tetragonal Ba1 Bi1 Na1 O6 Zr1 (space group P4/nmm) was studied in DFT-PBE, where its cell volume V (20 atoms) equals 298.5 Å³ and its volume per atom equals 14.92 Å³.

Within DFT (r2SCAN), monoclinic O5 Sc2 Sr2 (space group C2/m) is found to have a unit-cell volume of 265.3 Å³, a number of formula units Z of 2 and a volume per atom of 14.74 Å³.

Within DFT (r2SCAN), CsKMgS2 (space group P-4m2) is found to have a volume of the conventional unit cell of 152.6 Å³ and a number of atoms in the cell of 5.

Within DFT-PBE, elpasolite Cs2NaBiF6 (space group Fm-3m) is found to have a unit cell volume of 817.8 Å³ and a number of atoms in the cell of 40.

Within EAM (force field), Heusler ZrPd2Al (space group Fm-3m) is found to have a volume of the conventional unit cell of 286.4 Å³ and a number of formula units Z of 4.

Within DFT-PBEsol, rhombohedral Ir7 La3 Rh2 (space group R-3m) is found to have a unit cell volume (hexagonal axes) of 646.9 Å³ and a number of formula units Z of 3.

Within optPBE-vdW, orthorhombic Al1 Ni1 Ta1 (space group Imma) is found to have a unit cell volume of 170.3 Å³ and a number of formula units Z of 4.

Within DFT (r2SCAN), orthorhombic Cu1 Ru1 Tb1 (space group Imma) is found to have a unit cell volume of 202.9 Å³ and a number of atoms in the cell of 12.

rhombohedral Cd1 Ga1 Sb1 Se1 (space group R3m) was studied in hybrid DFT (HSE06), where its volume of the unit cell (hexagonal axes, Z = 3) equals 347.7 Å³.

rhombohedral Ni1 O6 Sc1 Sr3 (space group R-3c) was studied in PBE+U, where its unit cell volume (hexagonal axes) equals 904.2 Å³ and its number of atoms in the cell equals 66.

Within DFT (r2SCAN), tetragonal Ag6 Sb1 Zn1 (space group P4/mmm) is found to have a cell volume V (8 atoms) of 143.6 Å³ and a volume per atom of 17.95 Å³.

Within DFT-PBEsol, hcp Cu (space group P63/mmc) is found to have a cell volume of 22.74 Å³ and a number of atoms in the cell of 2.

cubic Al1 Fe1 Ir1 Ta1 (space group F-43m) was studied in mBEEF, where its unit cell volume (16 atoms) equals 221.4 Å³.

tetragonal Au4 Hf1 Mg1 Zn2 (space group P4/mmm) was studied in GAM, where its cell volume V (Z = 1) equals 144.7 Å³.

Within DFT (r2SCAN), hexagonal Cu2 Li3 P2 (space group P6_3mc) is found to have a volume of the conventional unit cell (Z = 2) of 202.7 Å³.

trigonal Au1 Cu1 Sb2 (space group P-3m1) was studied in PET-MAD-S 1.6 (machine-learned potential), where its unit-cell volume equals 85.71 Å³, its number of formula units Z equals 1 and its volume per atom equals 21.43 Å³.

hcp Ir (space group P63/mmc) was studied in hybrid DFT (HSE06), where its volume of the conventional unit cell equals 28.06 Å³ and its number of atoms in the cell equals 2.

orthorhombic H1 N1 Zn2 (space group Fddd) was studied in DFT-PBEsol (remark: doubtful: it relaxed to a cell whose proportions differ from the given one's by over 8%), where its unit cell volume equals 323.2 Å³, its number of formula units Z equals 8 and its volume per atom equals 10.10 Å³.

cubic O6 Sn1 Sr2 Zr1 (space group Fm-3m) was studied in DFT-PBE, where its unit cell volume (Z = 4) equals 568.2 Å³.

tetragonal Mn1 Ni2 Pt1 (space group P4/mmm) was studied in DFT-PBE, where its unit cell volume equals 50.80 Å³, its number of atoms in the cell equals 4 and its volume per atom equals 12.70 Å³.

PbRhF6 (space group R-3m) was studied in BEEF-vdW, where its volume of the conventional unit cell (hexagonal axes) equals 349.7 Å³ and its number of atoms in the cell equals 24.

hexagonal Co1 Nb1 Si1 (space group P-62m) was studied in DFT-PBEsol, where its unit cell volume equals 117.9 Å³ and its number of formula units Z equals 3.

Within r2SCAN+rVV10, orthorhombic Fr2 S3 Zr1 (space group Cmcm) is found to have a unit-cell volume of 826.1 Å³, a number of formula units Z of 4 and a volume per atom of 34.42 Å³.

orthorhombic Ba1 Ho2 O5 Pd1 (space group Pnma) was studied in DFT (r2SCAN), where its unit cell volume equals 508.7 Å³, its number of atoms in the cell equals 36 and its volume per atom equals 14.13 Å³.